With SevenNet-0 (machine-learned potential), we obtain for PbGeSi16C2 (Cm, no. 8) (remark: doubtful: the cells may differ in a second way, such as a distortion that only some of them made, so their differences needn't come from the stated change) a volume of the unit cell of 781.9 Å³ and a number of formula units Z of 2.